Computed values

* orthorhombic Cr2MnRuN (chromium manganese ruthenium nitride) [Amm2]: r²SCAN N(E_F) 0.57 per eV per atom
* orthorhombic intermetallic Ag5GaAl [Cmcm]: r²SCAN N(E_F) 0.24 per eV per atom
* tetragonal Nb4GaGe (niobium gallium germanide) [P4/mcc]: r²SCAN N(E_F) 0.62 per eV per atom
* tetragonal intermetallic Pt6GaSn [P4/mmm]: r²SCAN N(E_F) 0.48 per eV per atom
* orthorhombic intermetallic Lu2Au [Pnma]: r²SCAN N(E_F) 0.53 per eV per atom
* tetragonal intermetallic YScAl2 [P4/mmm]: r²SCAN N(E_F) 0.36 per eV per atom
* orthorhombic intermetallic TiCuGa [Immm]: r²SCAN N(E_F) 0.56 per eV per atom
* monoclinic intermetallic Ba5Ga4 [C2/m]: r²SCAN N(E_F) 0.51 per eV per atom
* tetragonal intermetallic MgIn2Ga9 [P4/mmm]: r²SCAN N(E_F) 0.40 per eV per atom
* tetragonal intermetallic La2RhAu3Al4 [P-4m2]: r²SCAN N(E_F) 0.58 per eV per atom
* orthorhombic intermetallic Zr3Ti3Au2 [Pmm2]: r²SCAN N(E_F) 0.89 per eV per atom
* tetragonal intermetallic Pd4Au3Bi [I4/mmm]: r²SCAN N(E_F) 0.38 per eV per atom
* monoclinic intermetallic V2W2Al [C2/m]: r²SCAN N(E_F) 0.57 per eV per atom
* orthorhombic Ba2RhP (barium rhodium phosphide) [Amm2]: r²SCAN+rVV10 N(E_F) 0.20 per eV per atom
* tetragonal intermetallic RuRh5Pd2 [I4/mmm]: r²SCAN N(E_F) 1.24 per eV per atom
* HoGa3 [P63/mmc]: r²SCAN N(E_F) 0.27 per eV per atom